First-principles data

Crystal & Space group & Functional & Result \\
\hline
Y-Hf-Ir compound YHfIr2 & P4/mmm, No. 123 & HSEsol & unit cell volume (Z = 1) 72.77 Å³ \\
L12 Pd3Sn & Pm-3m & HISS & unit cell volume 63.54 Å³; number of atoms in the cell 4 \\
Ba-Pd-Pt-Ag compound BaPd2Pt2Ag & Imm2, No. 44 & HSEsol & cell volume 224.9 Å³; number of atoms in the cell 12; volume per atom 18.74 Å³ \\
cesium hafnium sulfide (Cs2HfS3) & C2/m, No. 12 & r²SCANh & unit cell volume (Z = 4) 910.8 Å³; volume per atom 37.95 Å³ \\
GdMoO4Br & P-1, No. 2 & r²SCAN & volume of the conventional unit cell (28 atoms) 506.5 Å³ \\
iron cobalt niobium oxide (FeCo2Nb2O8) & C2/c, No. 15 & PBE+U & unit cell volume 610.0 Å³; number of atoms in the cell 52; volume per atom 11.73 Å³ \\
Mg-Pd-Al compound Mg2Pd5Al & Pbam, No. 55 & GGA-PBEsol & volume of the conventional unit cell (16 atoms) 235.0 Å³ \\
Sc8Sn4TeSe3 & R-3m, No. 166 & GGA-PBEsol & conventional cell volume (hexagonal axes) 1088 Å³; number of atoms in the cell 48 \\
GeZrO3 & Amm2 & MACE-MPA-0 (machine-learned potential) & cell volume V (10 atoms) 147.7 Å³ \\
tantalum molybdenum oxide (Ta12MoO33) & C2, No. 5 & r²SCAN & unit cell volume (Z = 2) 1271 Å³ \\
zinc cobalt manganese oxide (ZnCoMn2O4) & I-42m, No. 121 & r²SCAN+U & unit cell volume (16 atoms) 200.5 Å³; volume per atom 12.53 Å³ \\
Y3As2Te & P-3m1, No. 164 & r²SCAN & unit cell volume 157.2 Å³; number of formula units Z 1; volume per atom 26.20 Å³ \\